DFT results

Compound; Space group; Functional; Remark; Result
ScAgZn2; Fm-3m, no. 225; r2SCAN; -; "elastic constant C11 120 GPa; elastic constant C12 83.8 GPa; elastic constant C44 70.7 GPa"
tetragonal YNbO4; I41/a; r2SCAN; elastically unstable; elastic constant C16 52.5 GPa
C11H13ClN2O; P-1, no. 2; r2SCAN+rVV10; -; "elastic constant C11 18.7 GPa; elastic constant C12 9.7 GPa; elastic constant C13 6.9 GPa; elastic constant C22 33.4 GPa; elastic constant C23 14.8 GPa; elastic constant C33 28.6 GPa"
Ba2SrLaS4; P2/m, no. 10; r2SCAN+rVV10; -; elastic constant C46 17.1 GPa
Sr3Ag2Al9; Immm, no. 71; r2SCAN; -; "elastic constant C44 58.6 GPa; elastic constant C55 41.3 GPa; elastic constant C66 62.2 GPa"
HfTiAl4; F-43m; r2SCAN; -; "elastic constant C11 275 GPa; elastic constant C12 49.4 GPa; elastic constant C44 100 GPa"
Bi2MnPd3O8; P-1, no. 2; r2SCAN+U; -; "elastic constant C24 -5.1 GPa; elastic constant C25 9.2 GPa; elastic constant C26 14.2 GPa; elastic constant C34 27.7 GPa; elastic constant C35 -3.4 GPa; elastic constant C36 -1.3 GPa"
C34H42Cl2N2; P-1, no. 2; r2SCAN+rVV10; -; "elastic constant C24 -2.4 GPa; elastic constant C25 1.4 GPa; elastic constant C26 -1.9 GPa; elastic constant C34 -1.7 GPa; elastic constant C35 -4.6 GPa; elastic constant C36 -2.2 GPa"
Ta4MoS10; Cm; r2SCAN+rVV10; -; "elastic constant C11 146 GPa; elastic constant C12 53.1 GPa; elastic constant C13 40.8 GPa; elastic constant C22 215 GPa; elastic constant C23 15.9 GPa; elastic constant C33 52.1 GPa"
Ba2YWO6; P42/m; r2SCAN+U; -; elastic constant C16 1.4 GPa
Sr2ScMoO6; C2/m; r2SCAN+U; -; elastic constant C46 17.8 GPa
C14H26N2O8; C2, no. 5; r2SCAN+rVV10; -; "elastic constant C44 6.6 GPa; elastic constant C55 15.7 GPa; elastic constant C66 7.2 GPa; elastic constant C15 9.8 GPa; elastic constant C25 3.2 GPa; elastic constant C35 3.5 GPa"
Ba2Zn(PO4)2; C2/m, no. 12; r2SCAN; -; "elastic constant C44 8.2 GPa; elastic constant C55 27.3 GPa; elastic constant C66 17.9 GPa; elastic constant C15 2.0 GPa; elastic constant C25 4.7 GPa; elastic constant C35 -5.8 GPa"
CsIO3; Pmn21, no. 31; r2SCAN; -; "elastic constant C44 15.8 GPa; elastic constant C55 11.2 GPa; elastic constant C66 18.5 GPa"
Fe2CoPtN; P4/mmm, no. 123; r2SCAN; -; "elastic constant C11 354 GPa; elastic constant C12 140 GPa; elastic constant C13 130 GPa; elastic constant C33 423 GPa; elastic constant C44 88.5 GPa; elastic constant C66 61.8 GPa"
α′H-Ca2SiO4; -; r2SCAN; -; "elastic constant C44 35.0 GPa; elastic constant C55 58.9 GPa; elastic constant C66 47.4 GPa"
Fe2MoAl; Fm-3m, no. 225; r2SCAN; -; "elastic constant C11 237 GPa; elastic constant C12 118 GPa; elastic constant C44 127 GPa"
ZrZn2Ga3; Cmmm, no. 65; r2SCAN; -; "elastic constant C11 167 GPa; elastic constant C12 68.9 GPa; elastic constant C13 66.9 GPa; elastic constant C22 153 GPa; elastic constant C23 71.6 GPa; elastic constant C33 178 GPa"
K2SnO3; Pnma, no. 62; r2SCAN; -; "elastic constant C11 153 GPa; elastic constant C12 15.5 GPa; elastic constant C13 35.6 GPa; elastic constant C22 87.2 GPa; elastic constant C23 35.3 GPa; elastic constant C33 69.7 GPa"
Ba4Nb3VO12; Im-3m, no. 229; r2SCAN+U; -; "elastic constant C11 298 GPa; elastic constant C12 88.7 GPa; elastic constant C44 93.7 GPa"
Ag2PSe4; Cmcm; r2SCAN; -; "elastic constant C11 46.7 GPa; elastic constant C12 20.9 GPa; elastic constant C13 26.2 GPa; elastic constant C22 52.3 GPa; elastic constant C23 31.5 GPa; elastic constant C33 56.5 GPa"
ZnInGa2; P21/m, no. 11; r2SCAN; elastically unstable; "elastic constant C44 10.1 GPa; elastic constant C55 5.9 GPa; elastic constant C66 7.6 GPa; elastic constant C15 2.0 GPa; elastic constant C25 -0.2 GPa; elastic constant C35 1.8 GPa"
Pt3Cu5; Cmmm; r2SCAN; -; "elastic constant C44 89.0 GPa; elastic constant C55 87.1 GPa; elastic constant C66 95.2 GPa"
TlBSe3; Cc, no. 9; r2SCAN; -; "elastic constant C11 33.9 GPa; elastic constant C12 17.2 GPa; elastic constant C13 14.7 GPa; elastic constant C22 28.4 GPa; elastic constant C23 5.5 GPa; elastic constant C33 74.9 GPa"